Computed values

* AlAsGaSb [Pmm2, No. 25]: GGA-PBEsol cell volume V 103.2 Å³, number of formula units Z 1